DFT results

Calculations on monoclinic Al1 Co1 Cu4 Pt1 (Pm, no. 6) with MACE-MPA-0 (machine-learned potential) yield a unit cell volume of 180.1 Å³ and a number of formula units Z of 2.
With r2SCAN+rVV10, we obtain for orthorhombic carnegieite NaAlSiO4 a unit cell volume of 730.8 Å³, a number of formula units Z of 8 and a volume per atom of 13.05 Å³.
With r2SCAN+rVV10, we obtain for tetragonal Cs1 P2 Ru2 (I4/mmm, no. 139) a unit cell volume (Z = 2) of 224.5 Å³.
Calculations on orthorhombic Cd1 Cs1 Lu1 Te3 (Cmcm, no. 63) with HSEsol yield a unit cell volume (Z = 4) of 864.5 Å³ and a volume per atom of 36.02 Å³.
Calculations on Ir2B (Pnnm) with DFT (r2SCAN) yield a unit cell volume (6 atoms) of 73.26 Å³.
With DFT (LDA), we obtain for YAlBN3 (P3m1) a unit cell volume of 64.88 Å³, a number of formula units Z of 1 and a volume per atom of 10.81 Å³.
With DFT (PBEsol), we obtain for tetragonal Al2 Ga2 In1 N5 (I4mm, no. 107) a unit cell volume of 195.2 Å³, a number of formula units Z of 2 and a volume per atom of 9.758 Å³.
Calculations on Cd2SeTe (P3m1) with DFT (PBE) yield a unit cell volume of 132.3 Å³ and a number of atoms in the cell of 4.
Calculations on monoclinic Se4 Sn1 Zr1 (P2/m, no. 10) with rVV10 yield a unit cell volume (Z = 1) of 162.7 Å³.
Calculations on Al2HfSe5 (P-3m1) with r2SCAN+rVV10 yield a unit cell volume of 200.2 Å³ and a number of atoms in the cell of 8.
With r2SCAN+U, we obtain for NiInGaO4 (P4122) a unit cell volume (28 atoms) of 315.0 Å³.
Calculations on Mg2TeSe (P4/mmm) with hybrid DFT (HSE06) yield a unit cell volume (4 atoms) of 93.10 Å³ and a volume per atom of 23.27 Å³.
With PET-MAD-S 1.6 (machine-learned potential), we obtain for monoclinic In1 N2 Sc1 (C2/m, no. 12) a unit cell volume of 191.0 Å³ and a number of formula units Z of 4.
With DFT (PBEsol), we obtain for NiPtCo6 (P4/nmm) a unit cell volume (16 atoms) of 176.8 Å³.
With hybrid DFT (HSE06), we obtain for hexagonal Ba3 Bi1 Na3 Sb2 (P-62m, no. 189) a unit cell volume (Z = 1) of 322.8 Å³.
Calculations on rhombohedral Cu6 Sn1 (R-3m, no. 166) with hybrid DFT (HSE06) yield a unit cell volume (hexagonal axes, Z = 3) of 282.6 Å³.